Computed values

Task: estimate the HSEsol result for spinel ZnSc2O4.
Answer: unit cell volume (Z = 8) 650.2 Å³ and volume per atom 11.61 Å³

Task: estimate the DFT-PBEsol result for ZnBi (space group Pbca).
Answer: unit cell volume (16 atoms) 420.4 Å³ and volume per atom 26.27 Å³

Q: What does GAM give for Cu2CaGeTe4 (space group I-42m, #121)?
A: The unit cell volume is 530.7 Å³, the number of atoms in the cell is 16 and the volume per atom is 33.17 Å³.

Task: estimate the DFT-PBEsol result for Cd3Zn3S2Te4 (space group Pm, #6).
Answer: unit cell volume (Z = 1) 333.0 Å³ and volume per atom 27.75 Å³

Task: estimate the DFT-PBEsol result for VTi3 (space group Fm-3m, #225) (remark: doubtful).
Answer: unit cell volume 252.2 Å³ and number of formula units Z 4

Task: estimate the DFT-r2SCAN result for Pt5Sn (space group P-62m, #189).
Answer: unit cell volume (6 atoms) 96.00 Å³ and volume per atom 16.00 Å³

Task: estimate the LAK result for Ba4PdO6 (space group R-3c, #167).
Answer: unit cell volume (hexagonal axes, 66 atoms) 1194 Å³

Q: What does DFT-r2SCAN give for Cd4Al6O12Se (space group I-43m, #217)?
A: The unit cell volume is 703.8 Å³ and the number of formula units Z is 2.

Task: estimate the DFT-PBEsol result for CdCrSSe (space group R3m, #160).
Answer: unit cell volume (hexagonal axes) 223.8 Å³, number of atoms in the cell 12 and volume per atom 18.65 Å³

Q: What does DFT-r2SCAN give for MgTi3Ni4 (space group R-3m, #166)?
A: The unit cell volume (hexagonal axes) is 323.5 Å³ and the number of formula units Z is 3.

Task: estimate the r²SCAN+U result for RbMnCl4 (space group Cm).
Answer: unit cell volume (Z = 4) 714.7 Å³

Q: What does DFT (LDA) give for CdZn4S4Te (space group R3m, #160)?
A: The unit cell volume (hexagonal axes) is 642.8 Å³ and the number of formula units Z is 3.

Q: What does r²SCAN+U give for MnOs2O6 (space group Pbcn, #60)?
A: The unit cell volume (36 atoms) is 391.0 Å³.

Q: What does DFT-r2SCAN give for SrFeTa2N4 (space group Cmcm, #63)?
A: The unit cell volume is 373.8 Å³ and the number of formula units Z is 4.

Task: estimate the r²SCAN+rVV10 result for Tl5LaCl8 (space group I-4, #82).
Answer: unit cell volume (Z = 2) 794.6 Å³ and volume per atom 28.38 Å³

Task: estimate the DFT-PBEsol result for dhcp La.
Answer: unit cell volume 135.6 Å³ and number of atoms in the cell 4

Task: estimate the DFT-r2SCAN result for Bi4O5S (space group Pbcn).
Answer: unit cell volume 1497 Å³ and number of formula units Z 8

Q: What does DFT-r2SCAN give for Ca2Au3Zn14 (space group R-3m, #166)?
A: The unit cell volume (hexagonal axes, 57 atoms) is 945.6 Å³.

Task: estimate the r²SCAN+rVV10 result for LiSb2O3I (space group P321, #150).
Answer: unit cell volume (Z = 1) 148.8 Å³

Q: What does rSCAN give for HfTiZn2 (space group Fm-3m, #225)?
A: The unit cell volume (16 atoms) is 262.8 Å³.

Task: estimate the DFT-PBEsol result for HfSSe (space group Cm).
Answer: unit cell volume 559.9 Å³ and number of atoms in the cell 24

Task: estimate the DFT-PBE result for Ru5Co3Ni2 (space group Cmmm, #65).
Answer: unit cell volume 246.4 Å³ and number of atoms in the cell 20

Task: estimate the DFT-r2SCAN result for Ta2WMo6 (space group C2/m, #12).
Answer: unit cell volume (Z = 2) 290.1 Å³

Q: What does r²SCAN+rVV10 give for ScIrS3 (space group P-1, #2)?
A: The unit cell volume (20 atoms) is 380.2 Å³.